self-consistent phonons (a learned potential corrected by PBEsol, on DFT's structure as the potential relaxed it when warm) run on orthorhombic O4Se3Sm4 (#38) finished: SCPH phonon stabilisation temperature with an interatomic potential corrected to PBEsol = 0.0 K, static SCPH frequency of the lowest cell-doubling mode at 300 K with a PBEsol-corrected potential = 16 cm⁻¹, static frequency ω of the lowest-lying q = 0 optical phonon at T = 300 K by SCPH on a PBEsol-corrected potential = 40 cm⁻¹, static frequency of the lowest zone-center optical phonon, if polar, at 300 K (SCPH, PBEsol-corrected potential) = 40 cm⁻¹, minimum static SCPH frequency in the superlattice at 300 K with a PBEsol-corrected potential = 16 cm⁻¹, vibrational entropy at 300 K (SCPH, PBEsol-corrected ML potential) = 322 J/(mol K)
self-consistent phonons (a learned potential corrected by PBEsol, on DFT's structure as the potential relaxed it when warm) run on rhombohedral NdO2Rb (#166) finished: SCPH phonon stabilisation temperature with an interatomic potential corrected to PBEsol = 0.0 K, static SCPH frequency of the lowest cell-doubling mode at 300 K with a PBEsol-corrected potential = 40 cm⁻¹, static frequency ω of the lowest-lying q = 0 optical phonon at T = 300 K by SCPH on a PBEsol-corrected potential = 63 cm⁻¹, static frequency of the lowest zone-center optical phonon, if polar, at 300 K (SCPH, PBEsol-corrected potential) = 63 cm⁻¹, minimum static SCPH frequency in the superlattice at 300 K with a PBEsol-corrected potential = 40 cm⁻¹, vibrational entropy at 300 K (SCPH, PBEsol-corrected ML potential) = 118.8 J/(mol K)